According to HSE06+SOC, valence-band holes in Ag9GaS6 (P1) has a Seebeck coefficient at 600 K (doping 1e+18 per cm³) of 667 μV/K, a Seebeck coefficient at 600 K (doping 1e+19 per cm³) of 470 μV/K, a Seebeck coefficient at 600 K (doping 1e+20 per cm³) of 277 μV/K and a Seebeck coefficient at 600 K (doping 1e+21 per cm³) of 119 μV/K.

According to DFT-PBEsol, SrBePH (P3m1) (on the lattice of CaBePH) (remark: without LO-TO splitting) has a highest zone-center phonon frequency of 1456 cm⁻¹.

According to DFT-r2SCAN, Ti3CuZn2 (P4/mmm) has an interband ε2 (3 eV) of 14 and an interband ε2 (5 eV) of 6.3.

At the HSE06+SOC level, PdSnSe4 (C2/m) shows a undoped Seebeck coefficient (300 K) of 82 μV/K, a undoped Seebeck coefficient (600 K) of 31 μV/K and a undoped Seebeck coefficient (900 K) of 25 μV/K.

According to DFT-r2SCAN, GaAlPAs (Pmm2) has a theoretical band gap of 1.56 eV.

According to DFT-r2SCAN, La2Ru3 (Cmce) has a reflectance (450 nm) of 60 %, a reflectance (550 nm) of 60 %, a reflectance (633 nm) of 58 % and a reflectance (650 nm) of 59 %.

At the DD-r2SCANH level, Mg2H2O3 (P-3m1) (-3% uniaxial strain along [11-20], other dimensions held) shows a theoretical band gap of 8.25 eV.

According to r2SCAN+SOC, electrons as charge carriers in K2CdP2O7 (C2/c) has a Seebeck coefficient at 900 K (doping 1e+18 per cm³) of -553 μV/K, a Seebeck coefficient at 900 K (doping 1e+19 per cm³) of -356 μV/K and a Seebeck coefficient at 900 K (doping 1e+20 per cm³) of -170 μV/K.

At the r2SCAN+U level, BiMnIrO6 (P42nm) shows a states at the Fermi level per eV per atom of its element (Bi 6s) of 0.057, a states at the Fermi level per eV per atom of its element (Bi 6p) of 0.017, a states at the Fermi level per eV per atom of its element (Mn 3d) of 0.21, a states at the Fermi level per eV per atom of its element (Ir 5d) of 0.34 and a states at the Fermi level per eV per atom of its element (O 2p) of 0.079.

According to DFT-r2SCAN, MgAg8 (I4/mmm) has a volume of 17.4 Å³ per atom.

According to r2SCAN+rVV10, Hf2CCl2 (P-3m1) has a states at Fermi level with spin-orbit coupling of 0.22 per eV per atom and a cohesive energy with spin-orbit coupling of 6.32 eV/atom.

According to r2SCAN+U, Tl3CdNp2O9 (P-3m1) has a states at the Fermi level of 0.35 per eV per atom.

According to DFT-HSE06, RbPtTeO6 (P312) has a theoretical least direct gap of 1.17 eV.

According to DFT-r2SCAN, CaCo2BP (I4mm) has a bulk modulus of 105 GPa.

At the DFT-HSE06 level, the N 1s core level of Ga3AlN4 (Cm) shows a binding energy from the valence band top of 394.48 eV.

At the DFT-r2SCAN level, Fe5CoPt4 (Pmmm) shows a mean Bader basin volume (Fe) of 10.3 Å³, a mean Bader basin volume (Co) of 12.0 Å³ and a mean Bader basin volume (Pt) of 17.9 Å³.

At the DFT-r2SCAN level, Ti2GeO6 (P42/mnm) shows a formation energy of -2.79 eV per atom.

According to DFT-r2SCAN, Sc6CoGa5 (Cmmm) has a site moments (Co) of 1.78 μB.

According to DFT-r2SCAN, BaHg5 (P6/mmm) has a volume of 28.4 Å³ per atom.

According to DFT-r2SCAN, Hf2SiN4 (Pmma) has a formation energy of -1.63 eV per atom.

According to DFT-r2SCAN, titanium orthosilicate (Cmmm) (at 5 GPa) has a lowest optical phonon at the zone centre (negative if imaginary) of 144.5 cm⁻¹, a mean lattice thermal conductivity at 300 K of 31.84 W/(m K) and a mean lattice thermal conductivity at 300 K with a single isotope of each element of 32.15 W/(m K).

At the r2SCAN+U level, Sr2PuHfO6 (C2/m) shows a formation energy of -3.54 eV per atom.

According to DFT-r2SCAN, CaTaSi4C2N5 (Cmc21) has a bulk modulus of 215 GPa.

At the DFT-r2SCAN level, La3Pt4Si2 (C2/m) shows an electrons per atom (filled shells, La 5d) of 2.0, a band centre from the Fermi level (filled shells, La 5d) of -2.78 eV, an electrons per atom (filled shells, La 4f) of 0.2, a band centre from the Fermi level (filled shells, La 4f) of -2.15 eV, an electrons per atom (filled shells, Pt 5d) of 9.0 and a band centre from the Fermi level (filled shells, Pt 5d) of -3.51 eV.